We ran r²SCAN+rVV10 on lanthanum platinum antimonide (LaPtSb) (P63/mmc) and found that its nearest-neighbour bond length d(Pt–Sb) is 2.64 angstrom and its nearest-neighbour bond length d(La–Pt) is 3.36 angstrom.

We ran r2SCAN on Eu2Re6S11 (R-3c) and found that its magnetic moment on the europium atom is 6.86 μB.